Computed values

r²SCAN+U run on Fe2ZnCuBa2F14 (space group C2/c) finished: EFG tensor eigenvalue V_zz for Fe = -2.48 ×10²¹ V/m², iron electric field gradient (EFG) asymmetry parameter = 0.42
r²SCAN+U run on hexagonal TlNiF3 (space group P63/mmc) finished: energy above hull (E_hull) = 0.0 meV/atom, density ρ = 7.49 g/cm3, SOC-corrected formation energy = -2.135 eV atom⁻¹
PBEsol run on BiAuF4 (space group I41/amd) (remark: doubtful: two programs disagree under PBEsol) finished: lowest Γ-point phonon frequency excluding acoustic modes (imaginary reported as negative) = -59.67 cm⁻¹
HSE06 run on non-crystalline Al40O60, carbon atom occupying an oxygen site (C(O)) (remark: this method failed its lab check; a learned potential made the glass) finished: CTL standard deviation across sites, (+2/-1), relative to E_VBM = 0.27 eV
RS-DDH run on Ti2BiKO6 (space group Pmm2) finished: theoretical direct band gap = 5.183 eV [measured: K0.5Bi0.5TiO3 (alloy, P4mm): optical gap = 3.01 eV (ceramic, direct, (αhν)^2 plot, UV-visible Tauc plot)]
r²SCAN+U run on CoYF6 (space group C2) finished: Néel point = 3.5 K, mean-field transition temperature T_MF = 4.8 K, paramagnetic Curie–Weiss temperature = -5.5 K, spin-wave bandwidth = 0.71 meV, maximum magnon velocity v_max = 0.58 km s⁻¹, smallest spin wave velocity = 0.08 km s⁻¹
WC run on AlGaZn2La (space group Imm2) (remark: doubtful: it includes the strain energy of another functional's geometry) finished: heat of formation = -0.5 eV atom⁻¹
PET-MAD-S 1.6 (machine-learned potential) run on Ti2VPd (space group P42/mmc) finished: G_H = 67.03 GPa, Hill Young's modulus E_H = 174.3 GPa, c11 = 240.9 GPa, c12 = 83.74 GPa, c13 = 101.8 GPa, c33 = 255.3 GPa
r2SCAN run on AuCd-type IrMo finished: density of states within about 0.2 eV of the Fermi energy = 0.661 states/eV per atom, avg. Fermi velocity v_F = 5.888 10⁵ m/s
r2SCAN run on IrCr3B3 (space group Cmcm) finished: Fermi-level density of states g(E_F) in the presence of SOC = 0.35 per eV per atom, cohesive energy including spin-orbit coupling = 5.35 eV atom⁻¹
r2SCAN run on Ga5Ir6Hf (space group Immm) finished: hafnium electric field gradient (EFG) asymmetry parameter = 0.48
r2SCAN run on lithium permanganate (space group Cmcm) finished: elastic modulus c44 = 22.9 GPa, elastic modulus c55 = 27.1 GPa, elastic modulus c66 = 20.1 GPa
r2SCAN run on ScAsTe (space group P4/nmm) finished: modulus of elasticity in shear = 37.9 GPa, E = 96.4 GPa, Poisson's ratio ν = 0.27, density ρ = 6.12 g/cm3, bulk modulus = 65.5 GPa, A_U = 0.78
r²SCAN + spin-orbit coupling run on CuAu-ordered copper aluminium diselenide, CB electrons finished: absolute Seebeck coefficient S(T = 600 K) at doping level N = 1e+18 cm⁻³ = -398 uV/K, absolute Seebeck coefficient S(T = 600 K) at doping level N = 1e+19 cm⁻³ = -209 uV/K, absolute Seebeck coefficient S(T = 600 K) at doping level N = 1e+20 cm⁻³ = -77 uV/K
MACE-MPA-0 (machine-learned potential) run on RhRuReGe (space group F-43m) finished: lowest Γ-point phonon frequency excluding acoustic modes (imaginary reported as negative) = 54.75 cm⁻¹
r2SCAN run on AlZn16Y2 (space group R3m) finished: bare Drude plasma energy = 4.35 eV, smallest principal Drude plasma energy ħω_p = 4.14 eV, lowest plasmon frequency = 12.76 eV, solar absorptivity of the opaque material = 35 %, daylight transmittance of a 10 nm film = 11 %, width of the hyperbolic frequency range = 0.00 eV